DFT results

Q: What does r2SCAN + SOC give for Ta2Mn3Co (R-3m)?
A: The orbital moments (spins along c, Ta) is -0.026 μB, the orbital moments (spins along c, Co) is 0.115 μB and the orbital moments (spins along a, Co) is 0.057 μB.